compound	symmetry	system	method	remark	result
mercury indium sulfide	Fd-3m	p-type carriers	r2SCAN with spin–orbit coupling	The undoped crystal's own electrons and holes change the coefficient by 10 μV/K or more up to 10¹⁹ per cm³ at 900 K, and the second set's often at heavier doping and lower temperature too. Those values hang on the gap, and on giving electrons and holes the same relaxation time. r2SCAN usually makes a gap too narrow. HSE06 gives these bands a gap of 1.42 eV	thermoelectric power at 300 K and a carrier density of 1e+18 cm⁻³ 715 μV/K; thermoelectric power at 300 K and a carrier density of 1e+19 cm⁻³ 516 μV/K; thermoelectric power at 300 K and a carrier density of 1e+20 cm⁻³ 319 μV/K; thermoelectric power at 300 K and a carrier density of 1e+21 cm⁻³ 128 μV/K
Al1 Cu1 Se1 Te1	Cc	conduction electrons	HSE06 with spin–orbit coupling	-	thermoelectric power at 300 K and a carrier density of 1e+18 cm⁻³ -255 μV/K; thermoelectric power at 300 K and a carrier density of 1e+19 cm⁻³ -96 μV/K; thermoelectric power at 300 K and a carrier density of 1e+20 cm⁻³ -57 μV/K
O4 S1 Te1	Ima2	conduction electrons	HSE06 with spin–orbit coupling	-	thermoelectric power at 300 K and a carrier density of 1e+18 cm⁻³ -620 μV/K; thermoelectric power at 300 K and a carrier density of 1e+19 cm⁻³ -422 μV/K; thermoelectric power at 300 K and a carrier density of 1e+20 cm⁻³ -226 μV/K; thermoelectric power at 300 K and a carrier density of 1e+21 cm⁻³ -61 μV/K
strontium orthotitanate	P21/c	conduction electrons	r2SCAN with spin–orbit coupling	-	thermoelectric power at 300 K and a carrier density of 1e+18 cm⁻³ -549 μV/K; thermoelectric power at 300 K and a carrier density of 1e+19 cm⁻³ -356 μV/K; thermoelectric power at 300 K and a carrier density of 1e+20 cm⁻³ -197 μV/K; thermoelectric power at 300 K and a carrier density of 1e+21 cm⁻³ -107 μV/K
Bi(CO3)F	P-62m	holes	r2SCAN with spin–orbit coupling	-	thermoelectric power at 300 K and a carrier density of 1e+18 cm⁻³ 773 μV/K; thermoelectric power at 300 K and a carrier density of 1e+19 cm⁻³ 574 μV/K; thermoelectric power at 300 K and a carrier density of 1e+20 cm⁻³ 376 μV/K; thermoelectric power at 300 K and a carrier density of 1e+21 cm⁻³ 177 μV/K
monoclinic copper germanium sulfide	Cc	conduction electrons	HSE06 with spin–orbit coupling	-	thermoelectric power at 300 K and a carrier density of 1e+18 cm⁻³ -291 μV/K; thermoelectric power at 300 K and a carrier density of 1e+19 cm⁻³ -122 μV/K; thermoelectric power at 300 K and a carrier density of 1e+20 cm⁻³ -65 μV/K; thermoelectric power at 300 K and a carrier density of 1e+21 cm⁻³ -40 μV/K
Cr1 La2 O6	C2/c	conduction electrons	r2SCAN with spin–orbit coupling	The electrons are so heavy that they may hop rather than move in bands, which the calculation assumes	thermoelectric power at 300 K and a carrier density of 1e+18 cm⁻³ -807 μV/K; thermoelectric power at 300 K and a carrier density of 1e+19 cm⁻³ -609 μV/K; thermoelectric power at 300 K and a carrier density of 1e+20 cm⁻³ -411 μV/K; thermoelectric power at 300 K and a carrier density of 1e+21 cm⁻³ -220 μV/K
Ag1 Bi1 O8 S2	R-3	p-type carriers	r2SCAN with spin–orbit coupling	-	thermoelectric power at 300 K and a carrier density of 1e+18 cm⁻³ 738 μV/K; thermoelectric power at 300 K and a carrier density of 1e+19 cm⁻³ 539 μV/K; thermoelectric power at 300 K and a carrier density of 1e+20 cm⁻³ 342 μV/K; thermoelectric power at 300 K and a carrier density of 1e+21 cm⁻³ 153 μV/K
Rb2CO3	P21/c	holes	r2SCAN with spin–orbit coupling	The holes are so heavy that they may hop rather than move in bands, which the calculation assumes	thermoelectric power at 300 K and a carrier density of 1e+18 cm⁻³ 778 μV/K; thermoelectric power at 300 K and a carrier density of 1e+19 cm⁻³ 579 μV/K; thermoelectric power at 300 K and a carrier density of 1e+20 cm⁻³ 381 μV/K; thermoelectric power at 300 K and a carrier density of 1e+21 cm⁻³ 181 μV/K
W2MoS6	P3m1	electrons	r2SCAN with spin–orbit coupling	The undoped crystal's own electrons and holes change the coefficient by 10 μV/K or more up to 10¹⁸ per cm³ at 900 K, and the second set's often at heavier doping and lower temperature too. Those values hang on the gap, and on giving electrons and holes the same relaxation time. r2SCAN usually makes a gap too narrow. HSE06 gives these bands a gap of 1.35 eV	thermoelectric power at 300 K and a carrier density of 1e+18 cm⁻³ -515 μV/K; thermoelectric power at 300 K and a carrier density of 1e+19 cm⁻³ -318 μV/K; thermoelectric power at 300 K and a carrier density of 1e+20 cm⁻³ -135 μV/K; thermoelectric power at 300 K and a carrier density of 1e+21 cm⁻³ -62 μV/K
Hf1 Pd1 Si1	Pnma	p-type carriers	HSE06 with spin–orbit coupling	-	thermoelectric power at 300 K and a carrier density of 1e+18 cm⁻³ 3 μV/K; thermoelectric power at 300 K and a carrier density of 1e+19 cm⁻³ 4 μV/K; thermoelectric power at 300 K and a carrier density of 1e+20 cm⁻³ 16 μV/K; thermoelectric power at 300 K and a carrier density of 1e+21 cm⁻³ 41 μV/K
Cl2 Cs2 N2 O6 Pb1	I41/amd	conduction electrons	r2SCAN with spin–orbit coupling	-	thermoelectric power at 300 K and a carrier density of 1e+18 cm⁻³ -506 μV/K; thermoelectric power at 300 K and a carrier density of 1e+19 cm⁻³ -307 μV/K; thermoelectric power at 300 K and a carrier density of 1e+20 cm⁻³ -109 μV/K; thermoelectric power at 300 K and a carrier density of 1e+21 cm⁻³ -9 μV/K
S1 Se2 Sr3	Immm	conduction electrons	HSE06 with spin–orbit coupling	-	thermoelectric power at 300 K and a carrier density of 1e+18 cm⁻³ -489 μV/K; thermoelectric power at 300 K and a carrier density of 1e+19 cm⁻³ -294 μV/K; thermoelectric power at 300 K and a carrier density of 1e+20 cm⁻³ -120 μV/K; thermoelectric power at 300 K and a carrier density of 1e+21 cm⁻³ -29 μV/K
permingeatite (Cu3SbSe4)	-	conduction electrons	r2SCAN with spin–orbit coupling	The undoped crystal's own electrons and holes change the coefficient by 10 μV/K or more up to 10²¹ per cm³ at 300 K, up to 10²¹ at 600 K and up to 10²¹ at 900 K, and the second set's often at heavier doping and lower temperature too. Those values, of which some even have their sign reversed, hang on the overlap, and on giving electrons and holes the same relaxation time. r2SCAN can close a real gap. HSE06 gives these bands no gap	thermoelectric power at 300 K and a carrier density of 1e+18 cm⁻³ 22 μV/K; thermoelectric power at 300 K and a carrier density of 1e+19 cm⁻³ 22 μV/K; thermoelectric power at 300 K and a carrier density of 1e+20 cm⁻³ 21 μV/K; thermoelectric power at 300 K and a carrier density of 1e+21 cm⁻³ 4 μV/K
Ca2Ge7O16	P-4b2	holes	r2SCAN with spin–orbit coupling	The holes are so heavy that they may hop rather than move in bands, which the calculation assumes	thermoelectric power at 300 K and a carrier density of 1e+18 cm⁻³ 743 μV/K; thermoelectric power at 300 K and a carrier density of 1e+19 cm⁻³ 545 μV/K; thermoelectric power at 300 K and a carrier density of 1e+20 cm⁻³ 348 μV/K; thermoelectric power at 300 K and a carrier density of 1e+21 cm⁻³ 157 μV/K
Zn2Ga2O5	R3m	electrons	r2SCAN with spin–orbit coupling	-	thermoelectric power at 300 K and a carrier density of 1e+18 cm⁻³ -309 μV/K; thermoelectric power at 300 K and a carrier density of 1e+19 cm⁻³ -132 μV/K; thermoelectric power at 300 K and a carrier density of 1e+20 cm⁻³ -35 μV/K
F6 Sn1 Tl2	P-3m1	conduction electrons	r2SCAN with spin–orbit coupling	-	thermoelectric power at 300 K and a carrier density of 1e+18 cm⁻³ -490 μV/K; thermoelectric power at 300 K and a carrier density of 1e+19 cm⁻³ -295 μV/K; thermoelectric power at 300 K and a carrier density of 1e+20 cm⁻³ -122 μV/K; thermoelectric power at 300 K and a carrier density of 1e+21 cm⁻³ -33 μV/K
cubic Laves phase PrPt2	-	p-type carriers	r2SCAN with spin–orbit coupling	The undoped crystal's own electrons and holes change the coefficient by 10 μV/K or more up to 10²¹ per cm³ at 300 K, up to 10²¹ at 600 K and up to 10²¹ at 900 K, and the second set's often at heavier doping and lower temperature too. Those values hang on the overlap, and on giving electrons and holes the same relaxation time	thermoelectric power at 300 K and a carrier density of 1e+18 cm⁻³ 20 μV/K; thermoelectric power at 300 K and a carrier density of 1e+19 cm⁻³ 20 μV/K; thermoelectric power at 300 K and a carrier density of 1e+20 cm⁻³ 20 μV/K; thermoelectric power at 300 K and a carrier density of 1e+21 cm⁻³ 18 μV/K
BiOSe	I4/mmm	holes	HSE06 with spin–orbit coupling	-	thermoelectric power at 300 K and a carrier density of 1e+18 cm⁻³ 679 μV/K; thermoelectric power at 300 K and a carrier density of 1e+19 cm⁻³ 480 μV/K; thermoelectric power at 300 K and a carrier density of 1e+20 cm⁻³ 285 μV/K; thermoelectric power at 300 K and a carrier density of 1e+21 cm⁻³ 100 μV/K
Mo2 Te6 W1	P3m1	conduction electrons	HSE06 with spin–orbit coupling	-	thermoelectric power at 300 K and a carrier density of 1e+18 cm⁻³ -576 μV/K; thermoelectric power at 300 K and a carrier density of 1e+19 cm⁻³ -380 μV/K; thermoelectric power at 300 K and a carrier density of 1e+20 cm⁻³ -199 μV/K; thermoelectric power at 300 K and a carrier density of 1e+21 cm⁻³ -63 μV/K
KNaTeO3·3H2O	P31c	p-type carriers	r2SCAN with spin–orbit coupling	-	thermoelectric power at 300 K and a carrier density of 1e+18 cm⁻³ 745 μV/K; thermoelectric power at 300 K and a carrier density of 1e+19 cm⁻³ 547 μV/K; thermoelectric power at 300 K and a carrier density of 1e+20 cm⁻³ 348 μV/K; thermoelectric power at 300 K and a carrier density of 1e+21 cm⁻³ 146 μV/K
bismuth metasilicate	Cmc21	p-type carriers	HSE06 with spin–orbit coupling	-	thermoelectric power at 300 K and a carrier density of 1e+18 cm⁻³ 590 μV/K; thermoelectric power at 300 K and a carrier density of 1e+19 cm⁻³ 393 μV/K; thermoelectric power at 300 K and a carrier density of 1e+20 cm⁻³ 204 μV/K; thermoelectric power at 300 K and a carrier density of 1e+21 cm⁻³ 74 μV/K
scandium oxide	R-3c	p-type carriers	r2SCAN with spin–orbit coupling	The holes are so heavy that they may hop rather than move in bands, which the calculation assumes	thermoelectric power at 300 K and a carrier density of 1e+18 cm⁻³ 824 μV/K; thermoelectric power at 300 K and a carrier density of 1e+19 cm⁻³ 626 μV/K; thermoelectric power at 300 K and a carrier density of 1e+20 cm⁻³ 429 μV/K; thermoelectric power at 300 K and a carrier density of 1e+21 cm⁻³ 240 μV/K
H3 I1 Sr2	P-3m1	conduction electrons	r2SCAN with spin–orbit coupling	-	thermoelectric power at 300 K and a carrier density of 1e+18 cm⁻³ -644 μV/K; thermoelectric power at 300 K and a carrier density of 1e+19 cm⁻³ -446 μV/K; thermoelectric power at 300 K and a carrier density of 1e+20 cm⁻³ -251 μV/K; thermoelectric power at 300 K and a carrier density of 1e+21 cm⁻³ -94 μV/K
Rh3 Si2 Y1	Imma	p-type carriers	r2SCAN with spin–orbit coupling	The undoped crystal's own electrons and holes change the coefficient by 10 μV/K or more up to 10²¹ per cm³ at 300 K, up to 10²¹ at 600 K and up to 10²¹ at 900 K, and the second set's often at heavier doping and lower temperature too. Those values hang on the overlap, and on giving electrons and holes the same relaxation time	thermoelectric power at 300 K and a carrier density of 1e+18 cm⁻³ 9 μV/K; thermoelectric power at 300 K and a carrier density of 1e+19 cm⁻³ 9 μV/K; thermoelectric power at 300 K and a carrier density of 1e+20 cm⁻³ 9 μV/K; thermoelectric power at 300 K and a carrier density of 1e+21 cm⁻³ 8 μV/K
K2CaV2O7	P-1	electrons	r2SCAN with spin–orbit coupling	The electrons are so heavy that they may hop rather than move in bands, which the calculation assumes	thermoelectric power at 300 K and a carrier density of 1e+18 cm⁻³ -752 μV/K; thermoelectric power at 300 K and a carrier density of 1e+19 cm⁻³ -553 μV/K; thermoelectric power at 300 K and a carrier density of 1e+20 cm⁻³ -354 μV/K; thermoelectric power at 300 K and a carrier density of 1e+21 cm⁻³ -153 μV/K
Cd1 Sb2 Yb2	Cmc21	p-type carriers	r2SCAN with spin–orbit coupling	The undoped crystal's own electrons and holes change the coefficient by 10 μV/K or more up to 10²¹ per cm³ at 300 K, up to 10²¹ at 600 K and up to 10²¹ at 900 K, and the second set's often at heavier doping and lower temperature too. Those values, of which some even have their sign reversed, hang on the overlap, and on giving electrons and holes the same relaxation time. r2SCAN can close a real gap. HSE06 gives these bands no gap; The holes are so heavy that they may hop rather than move in bands, which the calculation assumes	thermoelectric power at 300 K and a carrier density of 1e+18 cm⁻³ -66 μV/K; thermoelectric power at 300 K and a carrier density of 1e+19 cm⁻³ -66 μV/K; thermoelectric power at 300 K and a carrier density of 1e+20 cm⁻³ -67 μV/K; thermoelectric power at 300 K and a carrier density of 1e+21 cm⁻³ -73 μV/K
PtGeS	Pca21	holes	HSE06 with spin–orbit coupling	-	thermoelectric power at 300 K and a carrier density of 1e+18 cm⁻³ 531 μV/K; thermoelectric power at 300 K and a carrier density of 1e+19 cm⁻³ 338 μV/K; thermoelectric power at 300 K and a carrier density of 1e+20 cm⁻³ 174 μV/K; thermoelectric power at 300 K and a carrier density of 1e+21 cm⁻³ 63 μV/K
cubic inverse perovskite Ca3GeO	-	conduction electrons	r2SCAN with spin–orbit coupling	The undoped crystal's own electrons and holes change the coefficient by 10 μV/K or more up to 10¹⁹ per cm³ at 600 K and up to 10¹⁹ at 900 K, and the second set's often at heavier doping and lower temperature too. Those values, of which some even have their sign reversed, hang on the gap, and on giving electrons and holes the same relaxation time. r2SCAN usually makes a gap too narrow. HSE06 gives these bands a gap of 0.44 eV	thermoelectric power at 300 K and a carrier density of 1e+18 cm⁻³ -317 μV/K; thermoelectric power at 300 K and a carrier density of 1e+19 cm⁻³ -150 μV/K; thermoelectric power at 300 K and a carrier density of 1e+20 cm⁻³ -55 μV/K
Cd1 O6 Pb2 U1	P21/c	conduction electrons	r2SCAN with spin–orbit coupling	The undoped crystal's own electrons and holes change the coefficient by 10 μV/K or more up to 10¹⁸ per cm³ at 900 K, and the second set's often at heavier doping and lower temperature too. Those values hang on the gap, and on giving electrons and holes the same relaxation time. r2SCAN usually makes a gap too narrow. HSE06 gives these bands a gap of 2.98 eV; The electrons are so heavy that they may hop rather than move in bands, which the calculation assumes	thermoelectric power at 300 K and a carrier density of 1e+18 cm⁻³ -795 μV/K; thermoelectric power at 300 K and a carrier density of 1e+19 cm⁻³ -597 μV/K; thermoelectric power at 300 K and a carrier density of 1e+20 cm⁻³ -398 μV/K; thermoelectric power at 300 K and a carrier density of 1e+21 cm⁻³ -199 μV/K
lithium peroxide	Pnma	p-type carriers	r2SCAN with spin–orbit coupling	-	thermoelectric power at 300 K and a carrier density of 1e+18 cm⁻³ 659 μV/K; thermoelectric power at 300 K and a carrier density of 1e+19 cm⁻³ 462 μV/K; thermoelectric power at 300 K and a carrier density of 1e+20 cm⁻³ 271 μV/K; thermoelectric power at 300 K and a carrier density of 1e+21 cm⁻³ 111 μV/K
BaAgInF6	P312	holes	HSE06 with spin–orbit coupling	The holes are so heavy that they may hop rather than move in bands, which the calculation assumes	thermoelectric power at 300 K and a carrier density of 1e+18 cm⁻³ 832 μV/K; thermoelectric power at 300 K and a carrier density of 1e+19 cm⁻³ 634 μV/K; thermoelectric power at 300 K and a carrier density of 1e+20 cm⁻³ 436 μV/K; thermoelectric power at 300 K and a carrier density of 1e+21 cm⁻³ 237 μV/K